* As6Ba3Pa2Pu (C2/m): r2SCAN+rVV10 states at the Fermi level 0.65 per eV per atom
* Hf3NSi (Cmcm): DFT (r2SCAN) states at the Fermi level 0.40 per eV per atom
* AsSc2 (P-62m): DFT (r2SCAN) states at the Fermi level 0.49 per eV per atom
* Mo4VW (Cmmm): DFT (r2SCAN) states at the Fermi level 0.46 per eV per atom
* C2Hf4InMg (P-6m2): DFT (r2SCAN) states at the Fermi level 0.39 per eV per atom
* VSbS2 (C2/c): DFT (r2SCAN) states at the Fermi level 0.36 per eV per atom
* Rh3Pt5 (Cmmm): DFT (r2SCAN) states at the Fermi level 1.56 per eV per atom
* ZrTi2NiPd3As4 (Pm): DFT (r2SCAN) states at the Fermi level 0.15 per eV per atom
* CoRhY2 (P4/mmm): DFT (r2SCAN) states at the Fermi level 0.36 per eV per atom
* InSnTi4 (C2/m): DFT (r2SCAN) states at the Fermi level 0.64 per eV per atom
* Au6CuPd5 (Cmmm): DFT (r2SCAN) states at the Fermi level 0.29 per eV per atom
* MnZn8 (I4/mmm): DFT (r2SCAN) states at the Fermi level 0.29 per eV per atom
* Ag14AuSn (Amm2): DFT (r2SCAN) states at the Fermi level 0.31 per eV per atom
* Hf2Nb2Ru (I4/mmm): DFT (r2SCAN) states at the Fermi level 0.97 per eV per atom
* Au2HfZn (P4/mmm): DFT (r2SCAN) states at the Fermi level 0.43 per eV per atom
* CoRh2 (Cm): DFT (r2SCAN) states at the Fermi level 1.05 per eV per atom
* Co2Ge7La3 (Cmmm): DFT (r2SCAN) states at the Fermi level 0.56 per eV per atom
* Al2Fe7Y3 (R-3m): DFT (r2SCAN) states at the Fermi level 0.64 per eV per atom
* Hf2Mn3W (R-3m): DFT (r2SCAN) states at the Fermi level 0.43 per eV per atom
* Hf3Nb2Ga3 (P63/mcm): DFT (r2SCAN) states at the Fermi level 0.36 per eV per atom
* C2Ga2MoNb3 (P3m1): DFT (r2SCAN) states at the Fermi level 0.40 per eV per atom
* Ca2RhIrGe4 (Amm2): DFT (r2SCAN) states at the Fermi level 0.40 per eV per atom
* Hf2S (P6_3/mmc): DFT (r2SCAN) states at the Fermi level 0.37 per eV per atom
* Sc4Pt2In5 (P2/m): DFT (r2SCAN) states at the Fermi level 0.52 per eV per atom
* Th2Ni7 (R-3m): DFT (r2SCAN) states at the Fermi level 0.75 per eV per atom
* CaRu3V2 (P4/mmm): DFT (r2SCAN) states at the Fermi level 0.64 per eV per atom
* As4HfPd4Ti2 (Pm): DFT (r2SCAN) states at the Fermi level 0.16 per eV per atom
* Hf3Mn2Ru (Cmmm): DFT (r2SCAN) states at the Fermi level 0.52 per eV per atom
* MnNiRuSn (F-43m): DFT (r2SCAN) states at the Fermi level 0.27 per eV per atom
* CuPaS4Tl (P2_1/m): DFT (r2SCAN) states at the Fermi level 0.12 per eV per atom
* NZnZr3 (Cmcm): DFT (r2SCAN) states at the Fermi level 0.67 per eV per atom
* Sr2BiPdO6 (P21/c): DFT (r2SCAN) states at the Fermi level 0.18 per eV per atom